{"formula": "Ag3As2O8", "sg": "P2_1/c", "case": "at 300 K", "xc": "r2SCAN meta-GGA", "phonon frequency at which cumulative κ_lat reaches 50% of the total [cm^-1]": 39, "phonon frequency at which cumulative κ_lat reaches 90% of the total [cm^-1]": 148}
{"formula": "rubidium hexafluorozirconate", "sg": "P-3m1", "xc": "r2SCAN meta-GGA", "basal-plane hole effective mass [m0]": 20, "c-axis hole effective mass [m0]": 8.9}
{"formula": "melt-quenched amorphous In0.47Hf0.27Sn0.19W0.07O1.835", "xc": "r2SCAN+rVV10", "remark": "a learned potential made the glass; this method failed its lab check; its conductivities tend to be low", "thermal conductivity at 600 K from Allen-Feldman theory [W m-1 K-1]": 0.875}
{"formula": "pentahydrite (MgSO4·5H2O)", "xc": "r2SCAN+rVV10", "C11 [GPa]": 70.6, "C12 [GPa]": 38.3, "C13 [GPa]": 25.5, "C22 [GPa]": 71.1, "C23 [GPa]": 24.9, "C33 [GPa]": 60.3}
{"formula": "SnAg2CaSe4", "sg": "I-42m", "case": "on the lattice of CaAg2SnS4", "xc": "HSE06 hybrid DFT", "calculated band gap E_g [eV]": 1.85}
{"formula": "Al3RuSc3Ge2", "sg": "P-62m", "xc": "r2SCAN meta-GGA", "worst-axis resistivity scaling figure of merit ρ_0 × λ [×10⁻¹⁶ Ω m²]": 61.1}
{"formula": "melt-quenched amorphous B29C65N6 (density 2.743 g/cm³)", "xc": "r2SCAN+rVV10", "remark": "a learned potential made the glass; this method failed its lab check; its conductivities tend to be low", "κ at room temperature in the Allen-Feldman model [W m-1 K-1]": 1.99, "thermal diffusivity coefficient at room temperature [mm²/s]": 0.888}
{"formula": "Ga3RuCo2", "sg": "P4/mmm", "xc": "r2SCAN meta-GGA", "ħω_p (intraband, unscreened) [eV]": 3.93, "lowest plasmon excitation energy [eV]": 19.88, "LSPR quality factor −ε′/ε″ (λ = 633 nm)": 0.03, "solar absorptance of an opaque sample [%]": 45, "visible transmittance T_vis at a film thickness of 10 nm [%]": 30, "average interband ε₂ between 800 and 2500 nm": 31}
{"formula": "Bi2Pb2Te4S", "sg": "P-3m1", "xc": "r2SCAN+rVV10", "shear modulus μ [GPa]": 21.1, "E-modulus [GPa]": 52.7, "Poisson ratio (ν)": 0.25, "mass density [g/cm³]": 7.73, "inverse volume compressibility [GPa]": 33.7, "universal elastic anisotropy index": 1.6}
{"formula": "Ac3MnGa2O9", "sg": "C2/m", "xc": "r2SCAN+U", "calculated min. direct gap [eV]": 1.13, "calculated fundamental gap including spin–orbit effects [eV]": 0.67}
{"formula": "RuNiCaO6", "sg": "C2", "case": "at 600 K", "xc": "r2SCAN+U", "κ-weighted median phonon group velocity for transport along the least conductive direction [km s⁻¹]": 1.9, "median lifetime of the phonons responsible for heat conduction along the hardest heat-flow direction [ps]": 3.0}
{"formula": "Ba2Ge", "sg": "Pnma", "case": "La on Ba's site, site 4c at 0.15 0.25 0.58", "xc": "HSE06 hybrid DFT", "remark": "further charges may be stable", "(+/0) thermodynamic transition level above the valence band edge [eV]": 0.31, "(+/0) thermodynamic transition level below the conduction band edge [eV]": 0.00}
{"formula": "AgSrCl4", "sg": "Pmmn", "xc": "r2SCAN+rVV10", "interband ε_2 at 3 eV": 0.43, "interband ε_2 at 5 eV": 0.17}
{"formula": "GaHfMg2", "sg": "P4/mmm", "xc": "HSEsol", "remark": "without LO-TO splitting", "maximum zone-center phonon frequency (no LO-TO splitting) [cm^-1]": 324}
{"formula": "amorphous Si58Al33B9 oxide", "xc": "r2SCAN+rVV10", "remark": "a learned potential made the glass", "electronic contribution to the dielectric constant": 2.31, "relative permittivity ε_r (static)": 4.88}
{"formula": "InScMn2O6", "sg": "R3", "case": "at 300 K", "xc": "r2SCAN+U", "cubic anharmonic force as a percentage of the harmonic force at classical thermal displacements": 16, "four-phonon percentage of the total scattering rate of heat-carrying phonons": 3, "off-diagonal contribution to lattice thermal conductivity in percent": 3}
{"formula": "Np3Li2NaS6", "sg": "C2/m", "xc": "r2SCAN meta-GGA", "formation energy from the elements [eV per atom]": -1.90}
{"formula": "Cu5Sc6", "sg": "Immm", "xc": "r2SCAN meta-GGA", "real part of the dielectric constant at a wavelength of 633 nm": -3.4, "ε_2 at 633 nm": 8.6}
{"formula": "CdMg2Sb6", "sg": "I4_122", "xc": "HSE06 hybrid DFT", "calculated band gap E_g [eV]": 0.63}
{"formula": "La5Sb4Te", "sg": "Immm", "case": "(001)-oriented surface", "xc": "r2SCAN+rVV10", "surface energy σ [J m⁻²]": 0.89}
{"formula": "CuMg7O8", "sg": "P4/mmm", "xc": "r2SCAN meta-GGA", "bulk modulus B_0 [GPa]": 171}
{"formula": "rock-salt thallium(I) chloride", "sg": "Fm-3m", "case": "+1% biaxial strain in the (110) plane", "xc": "DD-r2SCANH", "calculated band gap E_g [eV]": 3.64, "observed": "unstrained TlCl (cubic, Pm-3m): band gap 3.2 eV"}
{"formula": "Zn6Au2Pd", "sg": "Immm", "xc": "r2SCAN meta-GGA", "palladium 4d occupation number per atom": 9.6, "band center ε_4d − E_F of occupied Pd states [eV]": -3.15, "gold 5d occupation number per atom": 9.8, "band center ε_5d − E_F of occupied Au states [eV]": -5.00, "zinc 3d occupation number per atom": 10, "band center ε_3d − E_F of occupied Zn states [eV]": -7.47}
{"formula": "B3N2As", "sg": "I-4m2", "case": "-1.2% uniaxial strain along [001]", "xc": "DFT-LDA", "calculated lowest direct band-gap energy E_dir [eV]": 1.034}